DFT results

With DFT (PBEsol), we obtain for Zr2RuRh in Fm-3m a unit cell volume of 272.8 Å³ and a number of atoms in the cell of 16. Calculations on TiZrN2 in P-6m2 with PET-OMAD-S (machine-learned potential) yield a unit cell volume of 42.08 Å³ and a number of formula units Z of 1. Calculations on YSc3Pd8Cu4 in Immm with DFT (r2SCAN) yield a unit cell volume (Z = 2) of 501.1 Å³. Calculations on Na3SbO in C2/m with r²SCAN+rVV10 yield a unit cell volume of 1414 Å³ and a number of formula units Z of 12. With DFT (PBE), we obtain for Mg3Sb2 (trimagnesium diantimonide) in Pn-3m a unit cell volume (Z = 2) of 297.1 Å³. Calculations on MgMn3As2 in P4/nmm with DFT (r2SCAN) yield a unit cell volume (12 atoms) of 198.8 Å³. With r²SCAN+rVV10, we obtain for Ti3Fe4SiTe2 in P3m1 a unit cell volume (Z = 1) of 143.6 Å³ and a volume per atom of 14.36 Å³. Calculations on BaAg2SnS4 in I222 with revPBE+D3 yield a unit cell volume (Z = 2) of 385.4 Å³. Calculations on SrPd2Zn2 in I4/mmm with r²SCAN+rVV10 yield a unit cell volume of 576.9 Å³ and a number of formula units Z of 6. Calculations on ordered Ba0.5Ca0.5VO3 in P4/mmm with SevenNet-0 (machine-learned potential) yield a unit cell volume (10 atoms) of 121.2 Å³ and a volume per atom of 12.12 Å³. Calculations on Mg4Pd2InGa in P-6m2 with DFT (r2SCAN) yield a unit cell volume of 151.4 Å³ and a number of formula units Z of 1. Calculations on AuGaSeTe in P-6m2 with rev-vdW-DF2 yield a unit cell volume of 228.5 Å³, a number of formula units Z of 2 and a volume per atom of 28.56 Å³. With DFT (LDA), we obtain for ordered In0.5Al0.5Te in C2/m a unit cell volume of 214.1 Å³, a number of atoms in the cell of 8 and a volume per atom of 26.76 Å³. With DFT (PBE), we obtain for UMgSn in I4/mmm a unit cell volume (Z = 4) of 306.7 Å³. With vdW-DF-cx, we obtain for Lu2CH2 in I-4m2 a unit cell volume (10 atoms) of 194.2 Å³. With hybrid DFT (HSE06), we obtain for Au2HfAl in Fm-3m a unit cell volume (16 atoms) of 285.1 Å³ and a volume per atom of 17.82 Å³. With optB88-vdW, we obtain for GeBi4Te7 in P-3m1 a unit cell volume of 411.6 Å³, a number of atoms in the cell of 12 and a volume per atom of 34.30 Å³. With DFT (PBEsol), we obtain for α′-Ag3In in Pm-3m a unit cell volume of 70.96 Å³ and a number of formula units Z of 1. Calculations on Nd2Pd3Sb4 in Pmma with r²SCAN+rVV10 yield a unit cell volume of 417.2 Å³ and a number of atoms in the cell of 18. With r²SCAN+rVV10, we obtain for In3Al4P4As3 in R3m a unit cell volume (hexagonal axes) of 987.6 Å³ and a number of formula units Z of 3. Calculations on BiVO4 in Cmcm with DFT (PBE) yield a unit cell volume of 401.3 Å³ and a number of formula units Z of 4. Calculations on TiCr2 in I4/mmm with DFT (r2SCAN) yield a unit cell volume of 85.32 Å³, a number of formula units Z of 2 and a volume per atom of 14.22 Å³. Calculations on VOs3BeB7 in P63mc with DFT (r2SCAN) yield a unit cell volume of 216.2 Å³, a number of formula units Z of 2 and a volume per atom of 9.010 Å³. Calculations on MoAg in P-6m2 with EAM (force field) yield a unit cell volume of 34.85 Å³ and a number of formula units Z of 1. With PET-OMat-S (machine-learned potential), we obtain for Sr4Mg2SbAs3 in Cm a unit cell volume of 614.2 Å³ and a number of formula units Z of 2. Calculations on ScZr2PdCu2Al3 in Amm2 with DFT (PBEsol) yield a unit cell volume (18 atoms) of 298.8 Å³. Calculations on CaGeTe2 in P4/mmm with DFT (LDA) yield a unit cell volume of 112.1 Å³ and a number of formula units Z of 1. Calculations on KHI2 in I4/mcm with DFT (r2SCAN) yield a unit cell volume of 559.6 Å³, a number of atoms in the cell of 16 and a volume per atom of 34.98 Å³. With r²SCAN+rVV10, we obtain for In6Se7 in P21/m a unit cell volume of 670.5 Å³ and a number of atoms in the cell of 26. Calculations on Rb3AgMn2Br9 in P-3m1 with r²SCAN+U+rVV10 yield a unit cell volume (15 atoms) of 451.1 Å³ and a volume per atom of 30.07 Å³. Calculations on kesterite CZGSe with hybrid DFT (HSE06) yield a unit cell volume of 354.2 Å³ and a number of atoms in the cell of 16. With DFT (PBEsol), we obtain for CdSnO2 in P21/m a unit cell volume of 256.8 Å³ and a number of atoms in the cell of 16.